First-principles data

compound	symmetry	method	result
Li2AlBS4	I-4	r2SCAN	me* 0.45 m₀
CaPd12Bi3	P4/mmm	r2SCAN	plasma energy ħω_p 2.40 eV; √⟨v_F²⟩ 3.65 ×10⁵ m/s; figure of merit ρ0λ 35.0 ×10⁻¹⁶ Ω m²; ħω_p,min 1.66 eV; maximum plasma energy ħω_p 2.70 eV; resistivity × MFP along the best axis 28.2 ×10⁻¹⁶ Ω m²
Tl2CdBr4	Pbam	r2SCAN+rVV10	distance to the convex hull 25 meV per atom; cohesive energy 2.70 eV/atom; ρ_calc 6.20 g/cm3; heat of formation with spin-orbit effects included -0.936 eV/atom
Bi2Fe4O9	Pbam	r2SCAN+U shifted to the HSE06 gap	n (E ∥ a, λ = 589 nm) 2.29; b-axis refractive index at 589 nm 2.28; refractive index n in the crystallographic c direction at λ = 589 nm 2.23